Computed values

According to r2SCAN+rVV10, vacancy-ordered double perovskite Rb2TiCl6 has a one-dimensional rms displacement of Rb atoms at 0 K of 0.058 Å, a one-dimensional rms displacement of Ti atoms at 0 K of 0.050 Å and a one-dimensional rms displacement of Cl atoms at 0 K of 0.064 Å.

According to r²SCAN, LaIr2Ge2 (P4/nmm) has a one-dimensional rms displacement of La atoms at 0 K of 0.036 Å, a one-dimensional rms displacement of Ir atoms at 0 K of 0.031 Å and a one-dimensional rms displacement of Ge atoms at 0 K of 0.038 Å.

At the r2SCAN+rVV10 level, Ba3SiO (Pnma) shows a one-dimensional rms displacement of Ba atoms at 0 K of 0.044 Å, a one-dimensional rms displacement of Si atoms at 0 K of 0.064 Å and a one-dimensional rms displacement of O atoms at 0 K of 0.068 Å.

At the r²SCAN level, Li2Cu2TeO6 (C2/m) shows a one-dimensional rms displacement of Li atoms at 0 K of 0.094 Å, a one-dimensional rms displacement of Cu atoms at 0 K of 0.043 Å, a one-dimensional rms displacement of Te atoms at 0 K of 0.029 Å and a one-dimensional rms displacement of O atoms at 0 K of 0.055 Å.

According to r²SCAN, SrCaLaBiO6 (Pc) has a one-dimensional rms displacement of Sr atoms at 0 K of 0.042 Å, a one-dimensional rms displacement of Ca atoms at 0 K of 0.044 Å, a one-dimensional rms displacement of La atoms at 0 K of 0.035 Å, a one-dimensional rms displacement of Bi atoms at 0 K of 0.027 Å and a one-dimensional rms displacement of O atoms at 0 K of 0.061 Å.

According to r²SCAN, YCuZrS4 (Imma) has a one-dimensional rms displacement of Y atoms at 0 K of 0.041 Å, a one-dimensional rms displacement of Cu atoms at 0 K of 0.053 Å, a one-dimensional rms displacement of Zr atoms at 0 K of 0.040 Å and a one-dimensional rms displacement of S atoms at 0 K of 0.050 Å.

At the r2SCAN+rVV10 level, Cs3AuTe2 (R-3c) shows a one-dimensional rms displacement of Cs atoms at 0 K of 0.059 Å, a one-dimensional rms displacement of Au atoms at 0 K of 0.048 Å and a one-dimensional rms displacement of Te atoms at 0 K of 0.053 Å.

At the r²SCAN level, zincblende GaAs shows a one-dimensional rms displacement of Ga atoms at 0 K of 0.043 Å and a one-dimensional rms displacement of As atoms at 0 K of 0.040 Å.

According to r²SCAN, delta-Ni2Al3 (P-3m1) has a one-dimensional rms displacement of Ni atoms at 0 K of 0.039 Å and a one-dimensional rms displacement of Al atoms at 0 K of 0.050 Å.

At the r2SCAN+U level, TbCrO3 (Pnma) shows a one-dimensional rms displacement of Tb atoms at 0 K of 0.030 Å, a one-dimensional rms displacement of Cr atoms at 0 K of 0.034 Å and a one-dimensional rms displacement of O atoms at 0 K of 0.052 Å.

According to r²SCAN, BaSrGa4O8 (Imm2) has a one-dimensional rms displacement of Ba atoms at 0 K of 0.041 Å, a one-dimensional rms displacement of Sr atoms at 0 K of 0.040 Å, a one-dimensional rms displacement of Ga atoms at 0 K of 0.038 Å and a one-dimensional rms displacement of O atoms at 0 K of 0.061 Å.

According to r²SCAN, NaSm3GeS7 (P6_3) has a one-dimensional rms displacement of Na atoms at 0 K of 0.059 Å, a one-dimensional rms displacement of Sm atoms at 0 K of 0.036 Å, a one-dimensional rms displacement of Ge atoms at 0 K of 0.040 Å and a one-dimensional rms displacement of S atoms at 0 K of 0.051 Å.